We ran r2SCAN+rVV10 on LaBa2Cl7 (space group C2/c) and found that its total spin moment is 0.00 μB per formula unit.
When CdBiO2Cl (space group R-3m) is calculated with r2SCAN+rVV10, the magnetic moment per formula unit is 0.00 μB.
We ran r2SCANh on beryllium phosphide (Be3P2) (space group Cmmm) and found that its net magnetic moment is 0.00 μB per formula unit.
We ran DFT-LDA on AgCo2Al (space group P4/mmm) (remark: another spin order may be lower) and found that its total magnetic moment is 1.82 μB/formula unit.
When VTiBiKO6 (space group Pma2) is calculated with r²SCAN, the magnetic moment is 0.00 μB per formula unit.
We ran HSEsol on AgKBr2 (space group Cmcm) and found that its total spin moment per formula unit is 0.00 μB.
When lithium nitride hydride (Li4NH) (space group I4_1/a) is calculated with r²SCAN, the total spin moment is 0.00 μB per formula unit.
We ran GGA-PBE on Yb2GaTaO6 (space group P21/c) and found that its total spin moment is 0.00 μB/formula unit.
We ran r²SCAN on Ca3As2 (space group P-3m1) and found that its magnetic moment is 0.00 μB per formula unit.
When Mg5Ca7Te4O24 (space group R3) is calculated with r²SCAN, the net moment is 0.00 μB per formula unit.
When K2UBr6 (space group Fm-3m) is calculated with GGA-PBEsol (remark: another spin order may be lower), the magnetic moment is 2.00 μB per formula unit.
We ran r²SCAN on monoclinic copper germanium sulfide (space group Cc) and found that its net moment is 0.00 μB/formula unit.
We ran r²SCAN on InRuO3 (space group P-1) (remark: the magnetic order is undecided) and found that its net magnetic moment is 1.0 μB per formula unit.
We ran r²SCAN on Ru4SiP (space group Pmn2_1) (remark: the magnetic order is undecided) and found that its magnetic moment is 0.37 μB per formula unit.
We ran r²SCAN on Co2MnSe4 (space group Fd-3m) and found that its magnetic moment per formula unit is 0.00 μB.
We ran HSE on In2IrO6 (space group P4_2/mnm) (remark: other calculations of this phase find no net moment) and found that its total magnetic moment is 1.00 μB/formula unit.
We ran r2SCAN+U on MnZnO2 (space group Cm) and found that its magnetic moment is 0.00 μB/formula unit.
When Cr5B3 (space group I4/mcm) is calculated with GGA-PBEsol, the total spin moment is 0.00 μB/formula unit.
When Nb3SmO9 (space group Pna2_1) is calculated with r²SCAN (remark: 4f moments left out), the magnetic moment is 0.00 μB per formula unit.
We ran GGA-PBEsol on Pd2BaH4 (space group I4/mmm) and found that its total magnetic moment is 0.00 μB/formula unit.
When Al3InN4 (space group P6_3mc) is calculated with HSE, the magnetic moment is 0.00 μB per formula unit.
When LuCsF4 (space group C222_1) is calculated with r²SCAN, the net moment is 0.00 μB/formula unit.
We ran r²SCAN on inverse perovskite InEr3N (remark: other calculations of this phase find no net moment) and found that its total spin moment is 8.39 μB/formula unit.
We ran rev-vdW-DF2 on Sb2TeSe2 (space group R3m) and found that its magnetic moment per formula unit is 0.00 μB.
When spinel zinc thiochromite is calculated with HSE, the magnetic moment is 6.00 μB/formula unit.
When CoMnB2 (space group Pmn2_1) is calculated with DFT-LDA (remark: other calculations of this phase find no net moment), the total spin moment is 1.83 μB per formula unit.
We ran r²SCAN on AlMnNb (space group P6_3/mmc) (remark: another spin order may be lower) and found that its total magnetic moment is 2.67 μB per formula unit.
When chromium titanium aluminum carbide (TiCr2AlC2) (space group P6_3/mmc) is calculated with r²SCAN (remark: other calculations of this phase find no net moment), the net magnetic moment is 3.75 μB/formula unit.
We ran r²SCAN on Ga2Sr2Ba3 (space group C2/m) and found that its total magnetic moment is 0.00 μB per formula unit.
When SnIn4CoLu (space group P4/mmm) is calculated with r2SCAN+rVV10, the total spin moment is 0.00 μB per formula unit.
We ran r2SCAN+rVV10 on VMnSb (space group P4/nmm) and found that its total magnetic moment is 0.00 μB/formula unit.
We ran r²SCAN on SnSr4Te5 (space group Imm2) and found that its magnetic moment is 0.00 μB/formula unit.